First-principles data

Sn$_2$SSe$_2$Te (space group P3m1)
functional: DFT (LDA)
conventional cell volume: 149.0 Å³
number of atoms in the cell: 6
volume per atom: 24.83 Å³

TiVRhGa (space group F$\bar{4}$3m)
functional: HISS
conventional cell volume: 227.5 Å³
number of atoms in the cell: 16

VW3 (space group Immm)
functional: DFT-PBEsol
conventional cell volume (Z = 2): 120.2 Å³
volume per atom: 15.02 Å³

half-Heusler TiCoSb (space group F-43m)
functional: DFT-PBEsol
conventional cell volume: 196.9 Å³
number of atoms in the cell: 12

Cd2HgZnS4 (space group P-4m2)
functional: DFT-PBEsol
conventional cell volume (8 atoms): 187.8 Å³
volume per atom: 23.48 Å³

TaVO$_5$ (space group Pnma)
functional: DFT-r2SCAN
conventional cell volume: 367.4 Å³
number of atoms in the cell: 28
volume per atom: 13.12 Å³

In$_2$GaN$_3$ (space group Cm)
functional: GFN1-xTB (tight binding)
conventional cell volume: 376.4 Å³
number of formula units Z: 4
volume per atom: 15.68 Å³

AgGaSe$_2$ (space group P$\bar{4}$m2)
functional: PET-MAD-S 1.6 (machine-learned potential)
conventional cell volume (4 atoms): 99.23 Å³

K$_2$Li$_4$SbP (space group Pmm2)
functional: DFT-r2SCAN
conventional cell volume (8 atoms): 197.2 Å³

rutile TaO$_2$
functional: DFT-PBEsol
conventional cell volume: 70.09 Å³
number of formula units Z: 2

wurtzite InSb (space group P6$_3$mc)
functional: PBE+D3(BJ)
conventional cell volume (4 atoms): 139.1 Å³
volume per atom: 34.78 Å³

SiC$_7$ (space group P$\bar{4}$3m)
functional: DFT-PBE
conventional cell volume (8 atoms): 55.26 Å³